| Formula | Space group | System | Method | Result |
|---|---|---|---|---|
| AlGaP (10.8% Al) | F-43m, #216 | random solid solution | r2SCAN meta-GGA | average Al–P nearest-neighbor distance 2.36 angstrom; average Ga–P nearest-neighbor distance 2.36 angstrom |
| hafnium zirconium tin oxide HfZr2SnO8 | P2, #3 | (11-1) facet | the study of adsorption in HSE06 (starting from r2SCAN's structures) | E_ads of NH3 (HSE06) -1.82 eV |
| 1L palladium disulfide on a titanium nitride (100) electrode | - | - | r2SCAN+rVV10 | unrelaxed work of adhesion 1.12 J/m²; sheet-to-surface distance 2.66 angstrom; contact work function 2.87 eV; ΔE_vac on adding the sheet 1.52 eV |
| SiO2 | Cm | N on O's site | r2SCAN, against HSE06's band edges | donor energy level below the bottom of the conduction band 6.27 eV; distance of the deepest charge transition level from the closer band edge 3.54 eV; acceptor transition level relative to the valence band maximum 3.87 eV; classical capture barrier height in the configuration coordinate diagram 1.55 eV; peak position of the acceptor luminescence band 2.70 eV |
| intermetallic ScZrCu | I4mm, #107 | - | r2SCAN meta-GGA | Sc 3d partial density of states at the Fermi level per eV per Sc atom 1.00; Zr 4d partial density of states at the Fermi level per eV per Zr atom 1.51; Cu 3d partial density of states at the Fermi level per eV per Cu atom 0.14 |
| zircon-type zirconium silicate (100)/rhodium(001) interface | - | - | r2SCAN+rVV10 with HSE06 band edges | n-type Schottky barrier height 2.36 eV |
| terbium cobalt boride TbCo4B | P6/mmm, #191 | - | r2SCAN meta-GGA | formation energy from the elements -0.22 eV per atom |
| PbPtF6 | R-3m | holes | HSE06+SOC | 600 K Seebeck coefficient when doped to 1e+18 carriers per cubic centimeter 776 μV K⁻¹; 600 K Seebeck coefficient when doped to 1e+19 carriers per cubic centimeter 578 μV K⁻¹; 600 K Seebeck coefficient when doped to 1e+20 carriers per cubic centimeter 379 μV K⁻¹; 600 K Seebeck coefficient when doped to 1e+21 carriers per cubic centimeter 178 μV K⁻¹ |
| Nb2V4O9 | Cc | - | HSE06 hybrid DFT | calculated Eg 0.96 eV |
| Fe2CoB2 | P4/mbm | - | r2SCAN meta-GGA | magnetization M 1.25 μB per atom |
| NH4Ho(SO4)2·H2O | P2_1/c, #14 | - | r2SCAN meta-GGA | average electron effective mass 0.55 m_0 |
| erbium hafnium sulfide Er2HfS5 | Pnma, #62 | point defect Vac_Er | r2SCAN with HSE06 band edges | ZPL (h⁺ capture at q = 0) 1.14 eV; Franck-Condon shift dFC for capture of a hole by a center of charge 0 1.00 eV; mean phonon energy Eph for capture of a hole by the 0 charge state 16 meV; lower-bound estimate of the Huang–Rhys parameter S for hole trapping in charge state 0 61.0; classical barrier ΔEb for non-radiative hole capture in the 0 charge state 0.01 eV |
| Sc3Ir4Zn | R-3m | - | r2SCAN meta-GGA | Sc 3d partial density of states at the Fermi level per eV per Sc atom 0.31; Ir 5d partial density of states at the Fermi level per eV per Ir atom 0.24; Zn 3d partial density of states at the Fermi level per eV per Zn atom 0.014 |
| Ba3Bi2(PO4)4 | C2/c | (110) surface, ending in O (out of 3 O) over 2 O (out of 3 O) and Ba, from the bulk band edges | r2SCAN meta-GGA | VBM depth below vacuum 6.43 eV |
| intermetallic YPt3Ga3 | R-3, #148 | - | r2SCAN meta-GGA | Y 4d partial density of states at the Fermi level per eV per Y atom 0.32; Pt 5d partial density of states at the Fermi level per eV per Pt atom 0.12; Ga 4s partial density of states at the Fermi level per eV per Ga atom 0.033; Ga 4p partial density of states at the Fermi level per eV per Ga atom 0.20 |
| SrMg2Au2 | P4/mmm | - | r2SCAN meta-GGA | reflectivity at 450 nm 77 %; reflectivity at 550 nm 80 %; reflectivity at 633 nm 81 %; reflectivity at 650 nm 81 % |